Computed values

BeLi2Te2 (I-42d)
functional: DFT (r2SCAN)
E_form: -0.83 eV per atom

BiIrZn (I4/mmm)
functional: DFT (r2SCAN)
imaginary part of the interband dielectric function at 3 eV: 17
imaginary part of the interband dielectric function at 5 eV: 10

Al3Ba4Ge5 (P-6m2), (0001) facet, top layer Ba, then AlGe and Ba and, on the other side, top layer AlGe, then Ba
functional: DFT (r2SCAN)
surface energy γ̄ (mean of top and bottom surfaces): 0.83 J/m2
isotropic part of the mean tensile surface stress: 0.7 N/m

CsTl2MgF5 (Immm)
functional: DFT (r2SCAN)
electron density-of-states effective mass: 1.1 m0
effective density of states for electrons at T = 300 K: 3.1e+19 cm⁻³
energy offset of the second conduction band from the first: 0.18 eV
effective hole mass: 4.6 m0
effective hole mass for density of states calculations: 8.4 m0
hole effective density of states (Nv) at 300 K: 6.1e+20 cm⁻³

BPt3Th (P4mm)
functional: DFT (r2SCAN)
mass per unit volume: 16.50 g/cm^3
energy relative to competing phases: -28 meV/atom
atomisation energy per atom: 6.83 eV per atom
DOS at EF: 0.51 per eV per atom

Fe2Co3Pt2 (C2/m)
functional: DFT (r2SCAN)
calculated band gap in the presence of spin-orbit coupling: 0.00 eV

τ-phase B6Co21U2
functional: DFT (r2SCAN)
average atomic basin volume of uranium from Bader analysis: 16.8 Å3
average atomic basin volume of cobalt from Bader analysis: 10.2 Å3
average atomic basin volume of boron from Bader analysis: 7.7 Å3

BaP6Pt4 (C2/c)
functional: r2SCAN shifted to the HSE06 gap
RI (long-wavelength limit): 3.91
high-frequency dielectric constant ε∞: 15.3
real part of the complex refractive index at 589 nm: 4.82
Δn(λ → ∞): 0.037
birefringence at 589 nm: 0.247
optical absorption edge at 1 μm⁻¹ (direct transitions only): 1.31 eV

triarsenic acid (H5As3O10) (P-1)
functional: r2SCAN+rVV10
remark: has imaginary modes
maximum imaginary frequency in the phonon spectrum (given as negative): -485 cm⁻¹
highest lattice vibrational frequency: 3528 cm⁻¹
highest LO phonon frequency at Γ: 3528 cm⁻¹

Cu2HgSSe3Sn (Cm)
functional: DFT (r2SCAN)
elastic tensor component C44: 30.7 GPa
elastic tensor component C55: 30.0 GPa
elastic tensor component C66: 13.6 GPa
elastic tensor component C15: -0.6 GPa
elastic tensor component C25: 0.5 GPa
elastic tensor component C35: -0.3 GPa

chromium heminitride (Cr2N) (P-31m)
functional: DFT (r2SCAN)
axial thermal expansivity (1/a)(da/dT) at 300 K: 10.2 ×10⁻⁶ K⁻¹
b-axis CTE at 300 K: 10.2 ×10⁻⁶ K⁻¹
axial thermal expansivity αc at 300 K: 7.0 ×10⁻⁶ K⁻¹
experimental value: linear thermal expansion coefficient = 9.36 10⁻⁶/K (hexagonal), linear thermal expansion coefficient = 9.41 10⁻⁶/K (293 to 1373 K)

CoCrN2 (I-42d)
functional: DFT (r2SCAN)
average volume per atom: 10.4 Å3/atom